First-principles data

| crystal | symmetry | theory | remark | result |
|---|---|---|---|---|
| rhombohedral aluminum monosulfide | R-3m, #166 | HSE06+D3 | - | total magnetic moment 0.00 μB/formula unit |
| cubic CoCuFe4O8 | F-43m, #216 | GGA-PBE | another spin order may be lower | magnetic moment 8.00 μB per formula unit |
| trigonal Cr3O8 | P-3, #147 | r2SCAN+U | the magnetic order is undecided | total spin moment 2.00 μB/formula unit |
| orthorhombic Co6Ge3Ti2Zr | Immm, #71 | DFT-LDA | another spin order may be lower | total spin moment 4.83 μB/formula unit |